Simulation summary

formula  space group  functional  remark  ΔEf [eV/atom]  lab value
half-Heusler LiMgP  F-43m  r2SCAN+rVV10  -  -0.89  -
CaPdIn₄  Pmma  r2SCAN meta-GGA  -  -0.48  -
Ga₂Al₅P₇  R3m  r2SCAN meta-GGA  -  -0.68  -
Rb₄OBr₂  I4/mmm  HSE06 hybrid DFT  -  -1.50  -
Cd₆HgSe₃Te₄  R3m  MACE-MPA-0 (machine-learned potential)  -  -0.49  -
ScZrF₇  P2₁  r2SCAN+rVV10  -  -4.17  -
Bi₂Sb₂STe₅  R3m  r2SCAN+SOC  doubtful: it includes the strain energy of another functional's geometry  -0.15  -
In2S3  P21/m  r2SCAN meta-GGA  -  -0.73  In2S3 (SOL-A): formation enthalpy = -85 kcal/mol (298 K)
Ag₅PO₄  Pmn2₁  r2SCAN+rVV10  -  -1.01  -
TiAlN₂  R-3m  DFT (PBEsol)  -  -1.56  -
ZrNiSi₂  P4/nmm  DFT-LDA  doubtful: it includes the strain energy of another functional's geometry  -0.75  -
RuCo₂Si₄  R-3m  RPA@r2SCAN  -  -0.21  -
Bi₃OTe₃  P6₃/m  r2SCAN+rVV10  -  -0.39  -
V₃SiC  Cmcm  r2SCAN meta-GGA  -  -0.63  -
CuZrO₃ (copper zirconate)  P-1  r2SCAN meta-GGA  -  -2.40  -
MnFe₂ZnN  P4/mmm  r2SCAN+rVV10  -  -0.20  -
YNi₂Ga  Pmma  r2SCAN meta-GGA  -  -0.55  -
BaSrRhPb  R3m  DFT-LDA  doubtful: it includes the strain energy of another functional's geometry  -0.24  -
C₂₂I₁₄  C2/m  r2SCAN+D3(BJ)  -  0.36  -
SrMgTe₂  R-3m  DFT (PBEsol)  -  -1.25  -
Mg₂AuN  R-3m  DFT-LDA  doubtful: it includes the strain energy of another functional's geometry  -0.73  -
Zn₃STe₂  P1  r2SCAN meta-GGA  -  -0.49  -
Ag₂CdSiS₂Se₂  Fmm2  LAK  doubtful: it includes the strain energy of another functional's geometry  -0.56  -
BaN3Cl  P21/m  DFT-LDA  doubtful: it includes the strain energy of another functional's geometry  -1.20  -